{"compound": "HgSe4SiTl2", "space_group": "#121", "method": "r2SCAN", "remark": "signs depend on the cell's orientation", "second harmonic generation (SHG) coefficient d14 [pm/V]": -13.4}
{"compound": "B2Mg4O25S6", "space_group": "#147", "system": "T/K = 600", "method": "r2SCAN", "grain-interior phonon thermal conductivity parallel to a at 100 nm grain size [W/m-K]": 2.0, "lattice thermal conductivity along the b axis within a single 100 nm grain [W/m-K]": 2.0}
{"compound": "C2H6O6P2Pu", "space_group": "#14", "method": "r2SCAN+rVV10", "11 component of the elastic stiffness tensor in Voigt notation [GPa]": 31.1, "12 component of the elastic stiffness tensor in Voigt notation [GPa]": 9.0, "13 component of the elastic stiffness tensor in Voigt notation [GPa]": 15.7, "22 component of the elastic stiffness tensor in Voigt notation [GPa]": 37.8, "23 component of the elastic stiffness tensor in Voigt notation [GPa]": 13.4, "33 component of the elastic stiffness tensor in Voigt notation [GPa]": 37.8}
{"compound": "Al4S4SeTe", "space_group": "#8", "system": "-1.5% biaxial strain parallel to (100)", "method": "rVV10", "E_strain [meV atom⁻¹]": 4.519, "mean in-plane normal stress in the tension-positive convention [GPa]": -2.090}
{"compound": "ZnNb4Te8", "space_group": "F-43m", "method": "r2SCAN+rVV10", "bulk modulus K [GPa]": 59}
{"compound": "S4SnTe", "space_group": "#10", "method": "r2SCAN+rVV10", "distance to the convex hull [meV atom⁻¹]": 57, "cohesive energy E_c [eV atom⁻¹]": 3.25, "density ρ [g cm⁻³]": 4.33, "formation energy with SOC [eV atom⁻¹]": -0.193}
{"compound": "Cu2InTi2", "space_group": "#127", "method": "r2SCAN", "remark": "metallic, and in good metals electrons carry most of the heat", "bulk/shear modulus ratio": 1.81, "longitudinal elastic wave velocity (v_l) [km/s]": 5.56, "v_t [km/s]": 3.14, "average elastic wave velocity v_m [km/s]": 3.49, "T_Debye [K]": 416, "minimum lattice contribution to the thermal conductivity [W/m-K]": 1.1}
{"compound": "Sr3PdBi3", "space_group": "C2/m", "method": "r2SCAN+rVV10", "density of states at the Fermi level with spin-orbit coupling [per eV per atom]": 0.46}
{"compound": "ScIr/β-Ga2O3(001) interface", "method": "r2SCAN with HSE06 band edges", "remark": "this method failed its lab check", "n-SBH [eV]": -0.15, "p-SBH [eV]": 4.33}
{"compound": "FeInNNi2", "space_group": "#123", "method": "r2SCAN", "11 component of the elastic stiffness tensor in Voigt notation [GPa]": 297, "12 component of the elastic stiffness tensor in Voigt notation [GPa]": 134, "13 component of the elastic stiffness tensor in Voigt notation [GPa]": 116, "33 component of the elastic stiffness tensor in Voigt notation [GPa]": 347, "44 component of the elastic stiffness tensor in Voigt notation [GPa]": 72.5, "66 component of the elastic stiffness tensor in Voigt notation [GPa]": 74.0}
{"compound": "MoO5Zn3", "space_group": "#143", "method": "r2SCAN", "enthalpy of formation [eV atom⁻¹]": -1.75}
{"compound": "Zr2Ni3", "space_group": "Fdd2", "method": "r2SCAN", "enthalpy of formation [eV atom⁻¹]": -0.40}